Simulation summary

| formula | method | areal energy density of the interface [J m⁻²] |
|---|---|---|
| CaGe/ZnSe (001) | r2SCAN meta-GGA | -1.17 |